Calculated properties

Within r2SCAN+U, tetragonal MgMnFeO4 (magnesium manganese iron oxide) [P4122] is found to have a volume of the unit cell (Z = 4) of 303.5 Å³ and a volume per atom of 10.84 Å³.
Within r2SCAN+rVV10, monoclinic RbTl2ClF2 [P21/m] is found to have a volume of the unit cell (12 atoms) of 311.0 Å³.
rhombohedral Cd2Zn3S4Se [R3m] was studied in DFT-PBEsol, where its volume of the unit cell (hexagonal axes) equals 658.3 Å³ and its number of formula units Z equals 3.
monoclinic Si2H2Cl4 [P21/c] was studied in r2SCAN+D3(BJ), where its volume of the unit cell (Z = 2) equals 368.0 Å³.
ZrFeIr2Pt2 [I4/mmm] was studied in DFT-r2SCAN, where its volume of the unit cell equals 363.1 Å³ and its number of atoms in the cell equals 24.
Within HSE06+D3, Xe [Fm-3m] is found to have a volume of the unit cell of 286.6 Å³ and a number of atoms in the cell of 4.
Within vdW-DF, orthorhombic LuFBr2 [Immm] is found to have a volume of the unit cell (8 atoms) of 239.1 Å³.
Within DFT (LDA), orthorhombic BiInS3 (bismuth indium sulfide) [Cmc21] is found to have a volume of the unit cell of 506.7 Å³ and a number of atoms in the cell of 20.
(XeF2)(N2O4) [P-1] was studied in r2SCAN+rVV10, where its volume of the unit cell equals 136.4 Å³, its number of atoms in the cell equals 9 and its volume per atom equals 15.16 Å³.
rhombohedral AgPO3 [R3m] was studied in DFT (LDA), where its volume of the unit cell (hexagonal axes) equals 181.5 Å³ and its number of atoms in the cell equals 15.
NaNiInF6 [P-31c] was studied in r2SCAN+U, where its volume of the unit cell equals 240.7 Å³ and its number of atoms in the cell equals 18.
Within DFT-r2SCAN, tetragonal LiMnSe2 (lithium manganese selenide) [P4/mmm] is found to have a volume of the unit cell (4 atoms) of 73.52 Å³.
monoclinic SnSi4Ge2C [Cm] was studied in r2SCAN+SOC, where its volume of the unit cell (Z = 2) equals 307.1 Å³.
orthorhombic Ti-Cu-Al compound Ti2CuAl [Pmmm] was studied in DFT-r2SCAN, where its volume of the unit cell (Z = 2) equals 120.0 Å³.
Within DFT-HSE06, wolframite-type ScTaO4 [P2/c] is found to have a volume of the unit cell (12 atoms) of 139.4 Å³.
ZnPtH6 [R-3] was studied in DFT-PBEsol, where its volume of the unit cell (hexagonal axes, 24 atoms) equals 195.9 Å³.
Within DFT-PBEsol, rhombohedral CuPtF6 (copper platinum fluoride) [R-3] is found to have a volume of the unit cell (hexagonal axes, Z = 3) of 294.6 Å³ and a volume per atom of 12.27 Å³.
tetragonal ScMnGe (scandium manganese germanide) [P4/nmm] was studied in SevenNet-l3i5 (machine-learned potential), where its volume of the unit cell (6 atoms) equals 101.6 Å³ and its volume per atom equals 16.93 Å³.
NbGa3 [I4/mmm] was studied in DFT-r2SCAN, where its volume of the unit cell equals 125.4 Å³, its number of formula units Z equals 2 and its volume per atom equals 15.67 Å³.
tetragonal KEuHfNbO6 [P4/nmm] was studied in SevenNet-0 (machine-learned potential), where its volume of the unit cell equals 276.3 Å³ and its number of atoms in the cell equals 20.
monoclinic Pt-Ag-Au-Ga compound Pt2AgAuGa4 [Pm] was studied in SevenNet-l3i5 (machine-learned potential), where its volume of the unit cell (8 atoms) equals 141.5 Å³.
Within PET-MAD-S 1.6 (machine-learned potential), orthorhombic SiO2 [Pna21] is found to have a volume of the unit cell of 175.7 Å³ and a number of atoms in the cell of 12.
Within PET-OMat-S (machine-learned potential), GeSi3 [P21/m] is found to have a volume of the unit cell of 338.4 Å³ and a number of atoms in the cell of 16.
Within DFT-r2SCAN, Ca3PtCu [P21/m] is found to have a volume of the unit cell (10 atoms) of 253.1 Å³.
Within DFT-r2SCAN, monoclinic Li2CdUSe4 (lithium cadmium uranium selenide) [P2/m] is found to have a volume of the unit cell (Z = 1) of 182.8 Å³.
Within DFT-PBEsol, Pb4Se3Te [P21/m] is found to have a volume of the unit cell of 471.5 Å³ and a number of formula units Z of 2.
Within DFT-r2SCAN, Y3ThP4 [C2/m] is found to have a volume of the unit cell (Z = 2) of 376.6 Å³.
cubic Rh-In-Sn compound RhInSn [F-43m] was studied in DFT-r2SCAN, where its volume of the unit cell equals 252.1 Å³ and its number of formula units Z equals 4.
tetragonal Rh-Ga compound RhGa5 [I4/mcm] was studied in DFT-r2SCAN, where its volume of the unit cell (24 atoms) equals 400.6 Å³.
Within r2SCAN+rVV10, tetragonal Pb(OH)2·H2O [P4bm] is found to have a volume of the unit cell of 147.7 Å³ and a number of formula units Z of 2.
cubic Pd-Hf compound Pd3Hf [Pm-3m] was studied in DFT-PBEsol, where its volume of the unit cell equals 61.64 Å³, its number of formula units Z equals 1 and its volume per atom equals 15.41 Å³.
monoclinic Bi2Sb2Se3Te3 [Pm] was studied in SevenNet-0 (machine-learned potential), where its volume of the unit cell equals 328.8 Å³, its number of formula units Z equals 1 and its volume per atom equals 32.88 Å³.